## Nb₂SrO₄ (space group Pbcm, No. 57)
HSE06 with spin-orbit coupling where it matters, averaged at 300 K, over all directions results
mean hole mass in HSE06: 0.66 mₑ

## 8H-silicon carbide
HSE06 with spin-orbit coupling where it matters, averaged at 300 K, over all directions results
mean hole mass in HSE06: 1.20 mₑ
experiment: SiC (4H, P63mc): hole mass = 1 m_e (300 K)

## IrSb₂ (space group P2₁/c, No. 14)
HSE06 with spin-orbit coupling where it matters, averaged at 300 K, over all directions results
mean hole mass in HSE06: 0.32 mₑ

## wurtzite-kesterite copper zinc silicon sulfide
HSE06 with spin-orbit coupling where it matters, averaged at 300 K, over all directions results
mean hole mass in HSE06: 1.49 mₑ